{"compound": "Rb2LiGdCl6", "space_group": "Fm-3m", "system": "recoil-free γ-ray resonance absorption by gadolinium-155", "method": "r2SCAN+rVV10", "isomer shift against a source in SmPd3 (Gd) [mm/s]": 0.50, "quadrupole coupling (Gd) [mm/s]": 0.00}
{"compound": "tripod kagome Gd3Mg2Sb3O14", "system": "recoil-free γ-ray resonance absorption by gadolinium-155", "method": "r²SCAN", "isomer shift against a source in SmPd3 (Gd) [mm/s]": 0.57, "quadrupole coupling (Gd) [mm/s]": -6.45, "field gradient Vzz (Gd) [×10²¹ V/m²]": -14.7, "field gradient's asymmetry (Gd)": 0.69}
{"compound": "GdMgIn", "space_group": "P-62m", "system": "recoil-free γ-ray resonance absorption by gadolinium-155", "method": "r²SCAN", "isomer shift against a source in SmPd3 (Gd) [mm/s]": 0.44, "field gradient's asymmetry (Gd)": 0.94}
{"compound": "SrGd2F8", "space_group": "C2/m", "system": "recoil-free γ-ray resonance absorption by gadolinium-155", "method": "r²SCAN", "isomer shift against a source in SmPd3 (Gd) [mm/s]": 0.60, "quadrupole coupling (Gd) [mm/s]": 4.92, "field gradient Vzz (Gd) [×10²¹ V/m²]": 11.2, "field gradient's asymmetry (Gd)": 0.12}